Computed values

Crystal & Symmetry & Case & Theory & Remark & Result \\
\hline
Sn2FeTaLa & Cmme & 1/1 SL & PBEsol & - & atomic volume 22.2 Å3/atom \\
V5Ge3 & P4/mmm & - & r2SCAN & the magnetic order is undecided & net magnetic moment μ 0.09 μB/atom \\
AgLiSb2Se4 & P2/m & - & r2SCAN & - & principal EFG component Vzz at the Li site 0.00 ×10²¹ V/m²; principal EFG component Vzz at the Ag site 0.35 ×10²¹ V/m²; EFG asymmetry parameter η at the Ag site 0.19 \\
Y3Sb2S & P-3m1 & - & r2SCAN+rVV10 & - & incompressibility 74 GPa \\
MgO(100)/Sr3As4(010) interface & - & - & r2SCAN+rVV10 & - & interface separation energy 0.469 J m⁻²; minimum distance across the interface d_min 2.64 Å; interfacial dipole shift -0.320 eV \\
AgScSe2O8 & C2/m & electrons as charge carriers & HSE06 + SOC & - & Seebeck coefficient S at T = 900 K and doping concentration 1e+18 cm⁻³ -600 μV K⁻¹; Seebeck coefficient S at T = 900 K and doping concentration 1e+19 cm⁻³ -404 μV K⁻¹; Seebeck coefficient S at T = 900 K and doping concentration 1e+20 cm⁻³ -225 μV K⁻¹; Seebeck coefficient S at T = 900 K and doping concentration 1e+21 cm⁻³ -99 μV K⁻¹ \\
HgCdTe2(001) [zincblende (100)]/MgBr2(0001) interface & - & - & r2SCAN+rVV10 with HSE06 band edges & - & valence band offset of HgCdTe2 with respect to MgBr2 3.00 eV; conduction band offset of HgCdTe2 with respect to MgBr2 -2.03 eV \\
Co5Fe2Ge & Pbam & - & r2SCAN & - & formation energy from the elements -0.06 eV per atom \\
TiMnSr2O6 & P4/mmm & - & r2SCAN+U & - & modulus of rigidity (G) 125 GPa; E-modulus 308 GPa; ν 0.23; crystallographic density Dx 5.42 g/cc; K 188 GPa; universal elastic anisotropy index 0.00 \\
MoFr2Cl6 & Fm-3m & neutral francium vacancy (V_Fr), 36-atom supercell, referenced to the pure elements & MS0 & doubtful: it includes the strain energy of another functional's geometry & formation enthalpy 3.77 eV \\
Co2WAl & P4/mmm & - & r2SCAN + SOC & - & magnetocrystalline anisotropy K 1.16 MJ/m³; magnetocrystalline anisotropy energy 0.18 meV per magnetic atom \\
PuYTlCl6 & P-31c & - & r2SCAN+U & - & size of the spin moment per plutonium atom with spin-orbit interaction included 5.27 μB; total spin moment (SOC included) 5.85 μB per formula unit \\
LaPb3(100)/Ba2ZrO4(001) interface & - & - & r2SCAN+rVV10 & - & minimum distance across the interface d_min 2.32 Å; interfacial dipole shift 2.56 eV \\
Ac3CeRb4S8 & R-3m & - & r2SCAN+rVV10 & - & effective mass of electrons 15.00 m_e \\
half-Heusler SnPtHf & - & - & r2SCAN & - & maximum longitudinal piezoelectric stress coefficient 0.00 C/m²; maximum longitudinal piezoelectric strain coefficient 0.0 pC/N; largest piezoelectric shear constant d 0.0 pC/N; hydrostatic d coefficient magnitude 0.0 pC/N; longitudinal piezoelectric g constant maximised over direction 0.0 mV m/N; maximum piezoelectric coupling k² for the thickness mode 0.0 % \\
Na2SrMgP2O8(001) surface & C2/c & top layer half a plane of Sr, then O & r2SCAN & - & depth of empty surface states below the conduction band minimum 1.11 eV; isotropic part of the surface stress tensor (positive for tension) 0.9 N/m \\